With PBEsol, we obtain for CGeSi$_6$Sn$_4$ (P1) a volume of the unit cell (Z = 1) of 266.8 Å³.

Calculations on BGa$_3$In$_4$Sb$_8$ (P3m1) with PBEsol yield a volume of the unit cell (16 atoms) of 479.5 Å³ and a volume per atom of 29.97 Å³.